Calculations on a Ce_Na center in Na3OCl (Pm-3m) with HSE06 hybrid DFT (remark: further charges may be stable) yield a triple donor level (3+/2+) above Ev of 0.58 eV, a triple donor level (3+/2+) below Ec of 3.00 eV, a double donor level (2+/+) above Ev of 3.51 eV and a double donor level (2+/+) below Ec of 0.07 eV.
With r2SCAN meta-GGA, we obtain for a small electron polaron in delafossite silver aluminate (R-3m) (remark: no self-trapped carrier was found) a self-trapping energy of 0.00 eV.
With r2SCAN meta-GGA, we obtain for ScHf2Al6 (P6/mmm) a reflectance at 450 nm of 52 %, a reflectance at 550 nm of 47 %, a reflectance at 633 nm of 50 % and a reflectance at 650 nm of 50 %.
With HSE06 hybrid DFT, we obtain for Ag3SiF8 (C222) a computed E_gap of 0.00 eV.
Calculations on COTe (R3m) with optPBE-vdW yield a lowest zone-center optical phonon frequency (negative if imaginary) of 73.21 cm-1.
Calculations on a Se_B center in Tl3BSe3 (P2_1/m) with r2SCAN+rVV10 with HSE06 band edges yield a ZPL position for electron capture by a center of charge +1 of 0.65 eV, a relaxation energy for electron capture in charge state +1 of 0.38 eV, a mean energy of the phonons coupled to electron capture by a center of charge +1 of 16 meV, a Huang–Rhys factor (lower bound) for electron capture in the +1 charge state of 24.4 and a classical ΔEb for nonradiative electron capture at charge +1 of 0.05 eV.
Calculations on NiRhSn (P4/nmm) with r2SCAN meta-GGA yield an unscreened Drude plasma frequency ħω_p of 4.29 eV, a minimum Drude plasma frequency over polarization directions of 4.19 eV, a position of the lowest plasmon resonance of 15.85 eV, a localised surface plasmon Q factor (−ε1/ε2) for 633 nm light of 0.03, a solar absorptance at zero transmittance of 44 % and a visible light transmission (VLT) through a 10 nm film of 25 %.
Calculations on MgZn6Ga (Pmm2) with r2SCAN meta-GGA yield an unscreened Drude plasma frequency ħω_p of 7.70 eV, a minimum Drude plasma frequency over polarization directions of 6.96 eV, a position of the lowest plasmon resonance of 12.32 eV, a localised surface plasmon Q factor (−ε1/ε2) for 633 nm light of 0.91, a solar absorptance at zero transmittance of 19 % and a visible light transmission (VLT) through a 10 nm film of 10 %.
Calculations on Ti4MnCo5 (P4/mmm) with r2SCAN with spin–orbit coupling yield a total spin magnetisation (μ₀M_spin) of 0.70 T.
With r2SCAN+rVV10, we obtain for Ba3As2O (Pbam) an elastic modulus c44 of 29.5 GPa, an elastic modulus c55 of 30.6 GPa and an elastic modulus c66 of 18.4 GPa.
With r2SCAN meta-GGA, we obtain for MgIrPtZn (F-43m) an atomic volume of 14.3 Å³/atom.
Calculations on URh3B (Pm-3m) with r2SCAN meta-GGA yield a plasma frequency ωp of 2.72 eV, a √⟨v_F²⟩ of 2.34 ×10⁵ m/s, a ρ·λ of 19.7 ×10⁻¹⁶ Ω m² and a transport spin polarisation of 10 %.
With r2SCAN meta-GGA, we obtain for Cs2AgPbF6 (Fm-3m) an avg. on-site spring constant k of Cs of 28 N/m, an avg. on-site spring constant k of Ag of 122 N/m, an avg. on-site spring constant k of Pb of 182 N/m and an avg. on-site spring constant k of F of 41 N/m.
With r2SCAN+rVV10, we obtain for C7H5F2NO (P21) a C 2p PDOS per atom integrated over occupied states of 2.6, an occupied C 2p band centre relative to the VBM of -5.09 eV, a H 1s PDOS per atom integrated over occupied states of 0.7, an occupied H 1s band centre relative to the VBM of -6.16 eV, an O 2p PDOS per atom integrated over occupied states of 4.7 and an occupied O 2p band centre relative to the VBM of -3.19 eV.
Calculations on Bi2OS2(001)/BaSnO3(100) with r2SCAN+rVV10 with HSE06 band edges yield a valence band offset of Bi2OS2 with respect to BaSnO3 of 1.65 eV and a conduction band offset of Bi2OS2 with respect to BaSnO3 of 0.00743 eV.
Calculations on AgMg2InS4 (I-42m) with r2SCAN meta-GGA (remark: signs depend on the cell's orientation) yield a purely electronic Pockels coefficient r63 of 0.76 pm/V and a purely electronic Pockels coefficient r41 of 0.78 pm/V.
With r2SCAN meta-GGA, we obtain for Fe5Pd (Cmmm) (remark: metallic, and in good metals electrons carry most of the heat) a ratio of bulk to shear moduli (K/G) of 3.05, a longitudinal wave velocity of 5.45 km s⁻¹, a S-wave velocity VS of 2.60 km s⁻¹, an average elastic wave velocity vm of 2.93 km s⁻¹, a θD of 375 K and a minimum phonon thermal conductivity of 1.1 W/mK.
With r2SCAN meta-GGA, we obtain for ScMn2B6 (Immm) a density of states within about 0.2 eV of the Fermi energy of 0.334 states/eV per atom, a degree of spin polarisation around EF of -21.13 % and a highest spin magnetic moment among all atomic sites of 1.546 Bohr magnetons.
Calculations on CaInAs (P4/nmm) with r2SCAN+rVV10 yield an average Ca Bader charge of 1.43 e, an average In Bader charge of 0.09 e and an average As Bader charge of -1.52 e.
With r2SCAN with HSE06 band edges, we obtain for a Cu_i center in CuPN2 (I-42d) (in equilibrium with the phases into which the crystal would decompose) (remark: further charges may be stable) a formation energy at the VBM for charge state +1 of 2.87 eV and a formation energy at the VBM for charge state -1 of 9.18 eV.
With r2SCAN+rVV10 with HSE06 band edges, we obtain for the 2D heterostructure HfS3/MoS2 (remark: this method failed a lab check: barrier for holes) a valence band offset of MoS2 with respect to HfS3 of 0.325 eV.
With HSE06 with spin–orbit coupling, we obtain for mobile holes (h⁺) in AlB2-type hafnium diboride (P6/mmm) a Seebeck coefficient S at T = 300 K and doping concentration 1e+18 cm⁻³ of -10 uV/K, a Seebeck coefficient S at T = 300 K and doping concentration 1e+19 cm⁻³ of -10 uV/K, a Seebeck coefficient S at T = 300 K and doping concentration 1e+20 cm⁻³ of -10 uV/K and a Seebeck coefficient S at T = 300 K and doping concentration 1e+21 cm⁻³ of -13 uV/K.
Calculations on Sc2Cu2P3 (C2/m) with r2SCAN meta-GGA yield a ρλ figure of merit along the worst transport axis of 186 ×10⁻¹⁶ Ω m².
Calculations on Ga3Bi (P6_3/mmc) with r2SCAN meta-GGA yield a L* of 91, a CIELAB a* of 0.00, a b* coordinate in CIELAB colour space of 0.00 and a chroma C* of 1.